formula; symmetry; case; method; remark; adsorption energy of CO by HSE06 [eV]
(001) TaPdPt2 surface; Pmmn, #59; -; the study of adsorption in HSE06 (starting from r2SCAN's structures); -; -1.231
Sc2InN; P63/mmc; (0001) surface; the study of adsorption in HSE06 (starting from r2SCAN's structures); -; -2.89
(001) ordered W0.5Mo0.5 surface; Cmmm, #65; -; the study of adsorption in HSE06 (starting from r2SCAN's structures); on one of two sides that nearly tie; -2.063